DFT results

Crystal	Symmetry	Case	Theory	Remark	Result
LaNiSb2	P4/nmm	+1% biaxial strain in the (110) plane	LDA	-	density of states within about 0.2 eV of the Fermi level 0.653 states/eV per atom
AlB2-type MgB2	-	-	revPBE+D3	without LO-TO splitting	highest zone-center phonon 706 cm⁻¹
C2H6K3O8P	#2	-	r2SCAN+rVV10	-	electron effective mass 0.86 electron masses
F8 Ni1 Sb2	#15	-	r2SCAN+U and HSE06	-	static dielectric constant 6.1
Hg0.633Pd0.367Se	#216	randomly substituted solid solution	r2SCAN+rVV10	The cell didn't keep the structure that is given, since its atoms moved up to 1.7 Å from their sites and it was strained by 10%, so its values are those of a distorted form	formation energy -0.14 eV per atom
B1 Ga1 N1 P1	#26	-	GW (G0W0@r2SCAN)	-	computed band gap 1.44 eV
Ag1 Li1 O2	#131	-	r2SCAN	-	electrons per atom (filled shells, Ag 4d) 9.1; band centre from the valence band top (filled shells, Ag 4d) -4.25 eV; electrons per atom (filled shells, O 2p) 5.0; band centre from the valence band top (filled shells, O 2p) -2.33 eV
Mg1 N2 Zr1	#166	Zr on the Mg site, under the most favorable growth conditions for the defect	r2SCAN with HSE06 band edges	-	formation energy with Fermi level in mid gap -1.68 eV